Calculations on tetragonal Ni2PdTh2 in P4/mbm with DFT (r2SCAN) yield a net magnetization of 0.00 μ_B/atom. Calculations on P63/mmc Ta4AlC3(0001) on P63mc AlN(11-20), fit 3 with r2SCAN+rVV10 yield a minimum interfacial distance of 2.26 Å and a potential step due to the interface dipole of 1.48 eV. With r2SCAN with HSE06 band edges, we obtain for a substitutional F impurity in c-Si an emission FWHM at 300 K for hole capture in charge state 0 of 0.22 eV. Calculations on N substituting for O in zircon-type HfO4Si with hybrid DFT (HSE06) yield a metastable (3+/4+) charge transition level above the VBM of 1.27 eV, a metastable (3+/4+) charge transition level below the CBM of 5.97 eV, a metastable (2+/3+) charge transition level above the VBM of 0.61 eV and a metastable (2+/3+) charge transition level below the CBM of 6.63 eV. Calculations on S substituting for N in alpha-BrNTi (atomic chemical potentials pinned by the products of host decomposition) with r2SCAN+rVV10 with HSE06 band edges (remark: further charges may be stable) yield an energy of formation for net charge 0 with the electron chemical potential at the VBM of 1.26 eV. With r2SCAN + SOC, we obtain for conduction electrons in cubic double perovskite GaO6SbSr2 a Seebeck coefficient S at T = 900 K and doping concentration 1e+18 cm⁻³ of -450 μV K⁻¹, a Seebeck coefficient S at T = 900 K and doping concentration 1e+19 cm⁻³ of -256 μV K⁻¹ and a Seebeck coefficient S at T = 900 K and doping concentration 1e+20 cm⁻³ of -96 μV K⁻¹. Calculations on Zr4Al11Si in Pmmm with DFT (r2SCAN) (remark: metallic, and in good metals electrons carry most of the heat) yield a ratio of bulk modulus to shear modulus of 1.28, a vl of 7.36 km s⁻¹, a transverse elastic wave velocity vt of 4.55 km s⁻¹, a Debye velocity of 5.02 km s⁻¹, a θ_Debye of 581 K and a minimum lattice thermal conductivity of 1.4 W m⁻¹ K⁻¹. Calculations on Li substituting for Cu in BaCu2Al3 in P6/mmm (1 in 12) with DFT-PBEsol yield a substitution energy E_sub of 0.06 eV. With r2SCAN with HSE06 band edges, we obtain for C on N's site in MgSnN2 in Pna21 (site 4a at 0.08 0.62 0.38) a (+/3+) charge transition level below the CBM of 2.09 eV, a (0/+) charge transition level above the VBM of 0.54 eV, a donor ionization energy (0/+) of 1.74 eV, an acceptor ionization energy (-/0) of 1.65 eV and a (-/0) charge transition level below the CBM of 0.62 eV. Calculations on C5H10Cl2O2 in Cc with r2SCAN+rVV10 yield a mh* at 8° from [10−1] of 6.7 m_e, a hole mass along the b-axis of 19 m_e and a mh* at 5° from [101] of 38 m_e. With r2SCAN+rVV10, we obtain for InSnF3 in Cmcm a convex hull distance ΔE_hull of 106 meV/atom, an energy of cohesion of 3.92 eV per atom, a mass density of 5.22 g/cc and an E_form (SOC) of -2.157 eV per atom. With r2SCAN+rVV10, we obtain for orthorhombic Cs2NbNiS4 in Fddd a net magnetization of 0.00 μ_B/atom. With r2SCAN+rVV10, we obtain for monoclinic La2PaS6Tl2 in C2/m a convex hull distance ΔE_hull of 86 meV/atom, an energy of cohesion of 5.25 eV per atom, a mass density of 5.49 g/cc and an E_form (SOC) of -1.719 eV per atom. With r2SCAN+rVV10, we obtain for rhombohedral O3SnZr in R-3 a stiffness matrix element C11 of 165 GPa, a stiffness matrix element C12 of 55.8 GPa, a stiffness matrix element C13 of 12.9 GPa, a stiffness matrix element C33 of 24.2 GPa, a stiffness matrix element C44 of 9.3 GPa and a stiffness matrix element C14 of 1.0 GPa. With DFT (r2SCAN), we obtain for a (0 0 1)-oriented surface of orthorhombic CoPSc in Pnma (Sc-terminated, with P beneath) an E_vac − EF of 2.89 eV. Calculations on rhombohedral AgCl8In2Tl in R-3 with r2SCAN+rVV10 yield an energy spacing of the two uppermost valence bands of 0.00 eV.